Calculated properties

Compound & Space group & Method & Result \\
\hline
ZrHfO$_{4}$ & P2$_{1}$ & DFT-LDA & unit cell volume 134.5 Å³; number of formula units Z 2 \\
Zn$_{5}$BeSe$_{4}$Br$_{4}$ & Cmm2 & HSE06 hybrid DFT & unit cell volume (Z = 2) 762.4 Å³ \\
Ag$_{2}$BaPbSe$_{4}$ & I222 & r2SCAN meta-GGA & unit cell volume 467.0 Å³; number of formula units Z 2 \\
PbSnSeTe & C2/m & HSE06 hybrid DFT & unit cell volume 491.3 Å³; number of atoms in the cell 16 \\
In$_{2}$SbAs & P$\bar{4}$m2 & DFT-LDA & unit cell volume 123.4 Å³; number of formula units Z 1 \\
Y$_{2}$AuAg$_{3}$ & P4mm & SevenNet-0 (machine-learned potential) & unit cell volume 130.4 Å³; number of atoms in the cell 6 \\
Pd$_{4}$CuGaP & P4/mmm & r2SCAN meta-GGA & unit cell volume 100.6 Å³; number of formula units Z 1 \\
BaCa$_{2}$Ag$_{2}$Ga$_{2}$ & R$\bar{3}$m & PET-OMat-S (machine-learned potential) & unit cell volume (hexagonal axes) 607.0 Å³; number of formula units Z 3 \\
Mg$_{3}$Zn$_{4}$S$_{7}$ & R3m & DFT (PBEsol) & unit cell volume (hexagonal axes) 864.1 Å³; number of atoms in the cell 42 \\
MgNi$_{4}$O$_{8}$ & R$\bar{3}$m & r2SCAN+U & unit cell volume (hexagonal axes) 404.8 Å³; number of formula units Z 3 \\
B2 TaRu & Pm$\bar{3}$m & PET-MAD-S 1.6 (machine-learned potential) & unit cell volume 31.36 Å³; number of formula units Z 1 \\
In3PAsSb & P3m1 & PET-OMat-S (machine-learned potential) & unit cell volume 184.7 Å³; number of atoms in the cell 6; volume per atom 30.78 Å³ \\
Rb2Li8Ca7B54F8 & P4mm & r2SCAN+rVV10 & unit cell volume 803.4 Å³; number of atoms in the cell 79 \\
Ru$_{3}$As$_{7}$P$_{5}$ & P1 & SevenNet-l3i5 (machine-learned potential) & unit cell volume (15 atoms) 267.3 Å³ \\
NbTi$_{3}$O$_{8}$ & P6$_{3}$mc & revPBE & unit cell volume (24 atoms) 293.9 Å³; volume per atom 12.25 Å³ \\
HgCrSbCl$_{6}$ & P312 & r2SCAN+U+rVV10 & unit cell volume (Z = 1) 295.7 Å³ \\